Calculations on hexagonal TbH₃ with hybrid DFT (HSE06) yield a Seebeck coefficient α at room temperature without doping of 60 μV/K, a Seebeck coefficient α at 600 K without doping of 37 μV/K and a Seebeck coefficient α at 900 K without doping of 29 μV/K.
Calculations on Ge1 Mg1 P2 (space group I4̄2d, #122) with r2SCAN + SOC yield a thermopower S (undoped, a direction, 900 K) of -185 μV/K and a c-axis Seebeck coefficient α_c (undoped, T = 900 K) of -282 μV/K.
With r2SCAN + SOC, we obtain for Cu2HgSiTe2S2 (space group C2) (remark: The undoped crystal's own electrons and holes change the coefficient by 10 μV/K or more up to 10¹⁸ per cm³ at 600 K and up to 10¹⁹ at 900 K, and the second set's often at heavier doping and lower temperature too. Those values, of which some even have their sign reversed, hang on the gap, and on giving electrons and holes the same relaxation time. r2SCAN usually makes a gap too narrow. HSE06 gives these bands a gap of 0.96 eV) an intrinsic thermopower along the most conductive direction at 600 K of -80 μV/K, an intrinsic thermopower along the most conductive direction at 900 K of -181 μV/K, a Seebeck coeff. (intrinsic, 2nd most conductive direction, 300 K) of -396 μV/K, a Seebeck coeff. (intrinsic, 2nd most conductive direction, 600 K) of -228 μV/K and a Seebeck coeff. (intrinsic, 2nd most conductive direction, 900 K) of -139 μV/K.
Calculations on Li4 P2 Sr1 (space group R3̄m, #166) with r2SCAN + SOC yield a Seebeck coefficient α at 900 K without doping of -196 μV/K.
Calculations on As4 Be1 Cd1 Si2 (space group I4̄, #82) with r2SCAN + SOC yield a thermopower S (undoped, a direction, 900 K) of -148 μV/K and a c-axis Seebeck coefficient α_c (undoped, T = 900 K) of -140 μV/K.
With r2SCAN + SOC, we obtain for Bi2Sb2S3 (space group R-3m) (remark: The undoped crystal's own electrons and holes change the coefficient by 10 μV/K or more up to 10¹⁸ per cm³ at 300 K, up to 10²⁰ at 600 K and up to 10²⁰ at 900 K, and the second set's often at heavier doping and lower temperature too. Those values, of which some even have their sign reversed, hang on the gap, and on giving electrons and holes the same relaxation time. r2SCAN usually makes a gap too narrow. HSE06 gives these bands a gap of 0.20 eV) a thermopower S (undoped, a direction, 300 K) of -17 μV/K, a thermopower S (undoped, a direction, 600 K) of -21 μV/K, a thermopower S (undoped, a direction, 900 K) of -32 μV/K, a c-axis Seebeck coefficient α_c (undoped, T = 600 K) of -28 μV/K and a c-axis Seebeck coefficient α_c (undoped, T = 900 K) of -56 μV/K.
Calculations on Ca1 Cu1 P1 (space group P6₃/mmc, #194) with HSE06 + SOC yield a thermopower S (undoped, a direction, 300 K) of 447 μV/K, a thermopower S (undoped, a direction, 600 K) of 240 μV/K, a thermopower S (undoped, a direction, 900 K) of 175 μV/K, a c-axis Seebeck coefficient α_c (undoped, T = 300 K) of -195 μV/K, a c-axis Seebeck coefficient α_c (undoped, T = 600 K) of -176 μV/K and a c-axis Seebeck coefficient α_c (undoped, T = 900 K) of -176 μV/K.
With r2SCAN + SOC, we obtain for Ag1 Ga1 Te2 (space group P4̄m2, #115) (remark: The undoped crystal's own electrons and holes change the coefficient by 10 μV/K or more up to 10¹⁹ per cm³ at 300 K, up to 10¹⁹ at 600 K and up to 10²⁰ at 900 K, and the second set's often at heavier doping and lower temperature too. Those values, of which some even have their sign reversed, hang on the gap, and on giving electrons and holes the same relaxation time. r2SCAN usually makes a gap too narrow. HSE06 gives these bands a gap of 0.31 eV) a thermopower S (undoped, a direction, 300 K) of -95 μV/K, a thermopower S (undoped, a direction, 600 K) of -104 μV/K, a thermopower S (undoped, a direction, 900 K) of -91 μV/K, a c-axis Seebeck coefficient α_c (undoped, T = 300 K) of -56 μV/K, a c-axis Seebeck coefficient α_c (undoped, T = 600 K) of -88 μV/K and a c-axis Seebeck coefficient α_c (undoped, T = 900 K) of -80 μV/K.
With r2SCAN + SOC, we obtain for stibnite Sb₂S₃ a Seebeck coefficient α at 900 K without doping of -431 μV/K.
Calculations on Ag2 Ba1 Ge1 S3 Se1 (space group P1, #1) with r2SCAN + SOC (remark: The undoped crystal's own electrons and holes change the coefficient by 10 μV/K or more up to 10¹⁸ per cm³ at 900 K, and the second set's often at heavier doping and lower temperature too. Those values hang on the gap, and on giving electrons and holes the same relaxation time. r2SCAN usually makes a gap too narrow. HSE06 gives these bands a gap of 1.46 eV) yield a Seebeck coefficient α at 600 K without doping of -122 μV/K and a Seebeck coefficient α at 900 K without doping of -74 μV/K.
Calculations on BiAlAsO6 (space group P-31c) with HSE06 + SOC yield a Seebeck coefficient α at room temperature without doping of 4 μV/K, a Seebeck coefficient α at 600 K without doping of 4 μV/K and a Seebeck coefficient α at 900 K without doping of 9 μV/K.
Calculations on Ba2 La1 S5 Sn1 (space group Cmc2₁, #36) with HSE06 + SOC yield a Seebeck coefficient α at room temperature without doping of 4 μV/K, a Seebeck coefficient α at 600 K without doping of 3 μV/K and a Seebeck coefficient α at 900 K without doping of 4 μV/K.
With r2SCAN + SOC, we obtain for B4 W1 Y1 (space group Pbam, #55) (remark: The undoped crystal's own electrons and holes change the coefficient by 10 μV/K or more up to 10¹⁸ per cm³ at 300 K, up to 10¹⁹ at 600 K and up to 10²⁰ at 900 K, and the second set's often at heavier doping and lower temperature too. Those values, of which some even have their sign reversed, hang on the gap, and on giving electrons and holes the same relaxation time. r2SCAN usually makes a gap too narrow. HSE06 gives these bands a gap of 0.44 eV) a thermopower S (undoped, a direction, 300 K) of -255 μV/K, a thermopower S (undoped, a direction, 600 K) of -232 μV/K, a thermopower S (undoped, a direction, 900 K) of -217 μV/K, an undoped thermopower at room temperature with ∇T along b of -528 μV/K, an undoped thermopower at 600 K with ∇T along b of -374 μV/K and an undoped thermopower at 900 K with ∇T along b of -286 μV/K.
Calculations on Al1 Cu2 In1 S4 (space group I4̄2m, #121) with HSE06 + SOC yield a Seebeck coefficient α at 900 K without doping of -612 μV/K.
With HSE06 + SOC, we obtain for Ba2 O1 P2 Zn2 (space group C2/m, #12) an intrinsic thermopower along the most conductive direction at 900 K of -378 μV/K, a Seebeck coeff. (intrinsic, 2nd most conductive direction, 900 K) of -526 μV/K and a Seebeck coefficient α without doping (third most conductive axis, T = 900 K) of -498 μV/K.
With HSE06 + SOC, we obtain for ordered Hg₀.₂₅Cd₀.₇₅Te (space group P4̄m2, #115) a Seebeck coefficient α at 600 K without doping of -498 μV/K and a Seebeck coefficient α at 900 K without doping of -330 μV/K.
With r2SCAN + SOC, we obtain for Hg4TeSeS2 (space group I-42m) (remark: The undoped crystal's own electrons and holes change the coefficient by 10 μV/K or more up to 10¹⁹ per cm³ at 300 K, up to 10²⁰ at 600 K and up to 10²⁰ at 900 K, and the second set's often at heavier doping and lower temperature too. Those values, of which some even have their sign reversed, hang on the gap, and on giving electrons and holes the same relaxation time. r2SCAN usually makes a gap too narrow) a thermopower S (undoped, a direction, 300 K) of -64 μV/K, a thermopower S (undoped, a direction, 600 K) of -47 μV/K, a thermopower S (undoped, a direction, 900 K) of -35 μV/K, a c-axis Seebeck coefficient α_c (undoped, T = 300 K) of -49 μV/K, a c-axis Seebeck coefficient α_c (undoped, T = 600 K) of -54 μV/K and a c-axis Seebeck coefficient α_c (undoped, T = 900 K) of -48 μV/K.
With HSE06 + SOC, we obtain for Nb1 O2 (space group P2₁/c, #14) an intrinsic thermopower along the most conductive direction at 600 K of -942 μV/K, an intrinsic thermopower along the most conductive direction at 900 K of -663 μV/K, a Seebeck coeff. (intrinsic, 2nd most conductive direction, 600 K) of -849 μV/K, a Seebeck coeff. (intrinsic, 2nd most conductive direction, 900 K) of -631 μV/K, a Seebeck coefficient α without doping (third most conductive axis, T = 600 K) of -91 μV/K and a Seebeck coefficient α without doping (third most conductive axis, T = 900 K) of -138 μV/K.
Calculations on Mg1 Te4 Y2 (space group C2/m, #12) with HSE06 + SOC yield an intrinsic thermopower along the most conductive direction at 600 K of -451 μV/K, an intrinsic thermopower along the most conductive direction at 900 K of -325 μV/K, a Seebeck coeff. (intrinsic, 2nd most conductive direction, 900 K) of -10 μV/K, a Seebeck coefficient α without doping (third most conductive axis, T = 600 K) of 733 μV/K and a Seebeck coefficient α without doping (third most conductive axis, T = 900 K) of 594 μV/K.
With HSE06 + SOC, we obtain for Sn1 Sr4 Te5 (space group I4/mmm, #139) a Seebeck coefficient α at 600 K without doping of 14 μV/K and a Seebeck coefficient α at 900 K without doping of -20 μV/K.
Calculations on Ag3 Rb1 S2 (space group C2/m, #12) with r2SCAN + SOC (remark: The undoped crystal's own electrons and holes change the coefficient by 10 μV/K or more up to 10¹⁸ per cm³ at 600 K and up to 10¹⁹ at 900 K, and the second set's often at heavier doping and lower temperature too. Those values, of which some even have their sign reversed, hang on the gap, and on giving electrons and holes the same relaxation time. r2SCAN usually makes a gap too narrow. HSE06 gives these bands a gap of 1.15 eV) yield a Seebeck coefficient α without doping (third most conductive axis, T = 300 K) of -881 μV/K, a Seebeck coefficient α without doping (third most conductive axis, T = 600 K) of -454 μV/K and a Seebeck coefficient α without doping (third most conductive axis, T = 900 K) of -309 μV/K.
With r2SCAN + SOC, we obtain for ordered HgTe₀.₇₅S₀.₂₅ (space group P4̄m2, #115) (remark: The undoped crystal's own electrons and holes change the coefficient by 10 μV/K or more up to 10¹⁹ per cm³ at 300 K, up to 10²⁰ at 600 K and up to 10²⁰ at 900 K, and the second set's often at heavier doping and lower temperature too. Those values, of which some even have their sign reversed, hang on the gap, and on giving electrons and holes the same relaxation time. r2SCAN usually makes a gap too narrow) a Seebeck coefficient α at room temperature without doping of -54 μV/K, a Seebeck coefficient α at 600 K without doping of -58 μV/K and a Seebeck coefficient α at 900 K without doping of -58 μV/K.
Calculations on beta-ZrNI with r2SCAN + SOC (remark: The undoped crystal's own electrons and holes change the coefficient by 10 μV/K or more up to 10¹⁸ per cm³ at 600 K and up to 10¹⁹ at 900 K, and the second set's often at heavier doping and lower temperature too. Those values hang on the gap, and on giving electrons and holes the same relaxation time. r2SCAN usually makes a gap too narrow. HSE06 gives these bands a gap of 1.07 eV) yield a Seebeck coefficient α at room temperature without doping of 191 μV/K, a Seebeck coefficient α at 600 K without doping of 56 μV/K and a Seebeck coefficient α at 900 K without doping of 17 μV/K.
Calculations on Ba1 Nb1 O3 (space group P6₃/mmc, #194) with HSE06 + SOC yield a thermopower S (undoped, a direction, 600 K) of -571 μV/K, a thermopower S (undoped, a direction, 900 K) of -446 μV/K, a c-axis Seebeck coefficient α_c (undoped, T = 600 K) of 692 μV/K and a c-axis Seebeck coefficient α_c (undoped, T = 900 K) of 519 μV/K.
Calculations on Ge1 S1 Se3 Zr1 (space group Cmc2₁, #36) with HSE06 + SOC yield a thermopower S (undoped, a direction, 600 K) of -639 μV/K, a thermopower S (undoped, a direction, 900 K) of -465 μV/K, an undoped thermopower at 600 K with ∇T along b of 253 μV/K, an undoped thermopower at 900 K with ∇T along b of 276 μV/K, a c-axis Seebeck coefficient α_c (undoped, T = 600 K) of 918 μV/K and a c-axis Seebeck coefficient α_c (undoped, T = 900 K) of 688 μV/K.
With r2SCAN + SOC, we obtain for Cu2HgGeTeS3 (space group Cm) (remark: The undoped crystal's own electrons and holes change the coefficient by 10 μV/K or more up to 10¹⁸ per cm³ at 300 K, up to 10¹⁹ at 600 K and up to 10²⁰ at 900 K, and the second set's often at heavier doping and lower temperature too. Those values, of which some even have their sign reversed, hang on the gap, and on giving electrons and holes the same relaxation time. r2SCAN usually makes a gap too narrow. HSE06 gives these bands a gap of 0.80 eV) a Seebeck coefficient α without doping (third most conductive axis, T = 300 K) of -299 μV/K, a Seebeck coefficient α without doping (third most conductive axis, T = 600 K) of -198 μV/K and a Seebeck coefficient α without doping (third most conductive axis, T = 900 K) of -148 μV/K.
With r2SCAN + SOC, we obtain for In2GaAlTe4 (space group C2) (remark: The undoped crystal's own electrons and holes change the coefficient by 10 μV/K or more up to 10¹⁹ per cm³ at 600 K and up to 10²⁰ at 900 K, and the second set's often at heavier doping and lower temperature too. Those values, of which some even have their sign reversed, hang on the gap, and on giving electrons and holes the same relaxation time. r2SCAN usually makes a gap too narrow. HSE06 gives these bands a gap of 0.70 eV) a Seebeck coefficient α without doping (third most conductive axis, T = 300 K) of 165 μV/K, a Seebeck coefficient α without doping (third most conductive axis, T = 600 K) of 249 μV/K and a Seebeck coefficient α without doping (third most conductive axis, T = 900 K) of 246 μV/K.
With r2SCAN + SOC, we obtain for La4 O4 Se4 Ti1 (space group C2/m, #12) (remark: The undoped crystal's own electrons and holes change the coefficient by 10 μV/K or more up to 10¹⁸ per cm³ at 600 K and up to 10¹⁹ at 900 K, and the second set's often at heavier doping and lower temperature too. Those values, of which some even have their sign reversed, hang on the gap, and on giving electrons and holes the same relaxation time. r2SCAN usually makes a gap too narrow. HSE06 gives these bands a gap of 1.42 eV) an intrinsic thermopower along the most conductive direction at 600 K of -695 μV/K, an intrinsic thermopower along the most conductive direction at 900 K of -462 μV/K, a Seebeck coeff. (intrinsic, 2nd most conductive direction, 600 K) of 780 μV/K, a Seebeck coeff. (intrinsic, 2nd most conductive direction, 900 K) of 559 μV/K, a Seebeck coefficient α without doping (third most conductive axis, T = 600 K) of 707 μV/K and a Seebeck coefficient α without doping (third most conductive axis, T = 900 K) of 530 μV/K.
Calculations on Ba3Zr2S7 (space group I4/mmm) with HSE06 + SOC yield a Seebeck coefficient α at 600 K without doping of -789 μV/K and a Seebeck coefficient α at 900 K without doping of -554 μV/K.
Calculations on sulvanite Cu₃VS₄ with r2SCAN + SOC (remark: The undoped crystal's own electrons and holes change the coefficient by 10 μV/K or more up to 10¹⁸ per cm³ at 900 K, and the second set's often at heavier doping and lower temperature too. Those values hang on the gap, and on giving electrons and holes the same relaxation time. r2SCAN usually makes a gap too narrow. HSE06 gives these bands a gap of 2.01 eV) yield a Seebeck coefficient α at 600 K without doping of 601 μV/K and a Seebeck coefficient α at 900 K without doping of 495 μV/K.
Calculations on ordered Bi₂Se₀.₅S₂.₅ (space group C2/m, #12) with r2SCAN + SOC (remark: The undoped crystal's own electrons and holes change the coefficient by 10 μV/K or more up to 10¹⁸ per cm³ at 300 K, up to 10²⁰ at 600 K and up to 10²⁰ at 900 K, and the second set's often at heavier doping and lower temperature too. Those values, of which some even have their sign reversed, hang on the gap, and on giving electrons and holes the same relaxation time. r2SCAN usually makes a gap too narrow. HSE06 gives these bands a gap of 0.44 eV) yield a Seebeck coefficient α without doping (third most conductive axis, T = 300 K) of 411 μV/K, a Seebeck coefficient α without doping (third most conductive axis, T = 600 K) of 351 μV/K and a Seebeck coefficient α without doping (third most conductive axis, T = 900 K) of 285 μV/K.